Computed values

## LaY3Ru4Pb4Si4 (Cm)
PET-OMat-S (machine-learned potential) results
unit-cell volume (32 atoms): 693.5 Å³

## CuAsSe (Pnma)
r²SCAN+rVV10 results
unit-cell volume (12 atoms): 253.4 Å³